Simulation summary

r²SCAN+rVV10 gives Al4GeTe4 in I-4, #82 a magnetic moment of 0.00 μB/formula unit.
r²SCAN+rVV10 predicts that silver dichloride in C2/m, #12 has a total magnetic moment of 0.00 μB/formula unit.
GGA-PBEsol gives LiCu2Sn in P63/mmc, #194 a net moment of 0.00 μB per formula unit.
SCAN+rVV10 predicts that NaIrF6 in R-3, #148 (remark: other calculations of this phase find no net moment) has a magnetic moment of 2.0 μB/formula unit.
WC gives Co4Fe2InGe in P4/nmm, #129 (remark: another spin order may be lower) a net magnetic moment of 10.77 μB/formula unit.
r2SCAN meta-GGA predicts that LiCuRh2Te4 in P-3m1, #164 has a total magnetic moment per formula unit of 0.00 μB.
r2SCAN meta-GGA gives Y11FeAl20O48 in F222 (remark: the magnetic order is undecided) a total magnetic moment per formula unit of 5.00 μB.
r²SCAN+rVV10 gives CsCuCd2Te3 in P2221, #17 a magnetic moment per formula unit of 0.00 μB.